monoclinic KTe2 (space group C2/c, No. 15) was studied in DFT (r2SCAN), where its visible light transmission (VLT) at 10 nm film thickness equals 54 %, its localised surface plasmon Q factor (−ε1/ε2) for 633 nm light equals 1.81, its R at 633 nm equals 60 % and its ΔR between polarizations at 633 nm equals 73 points.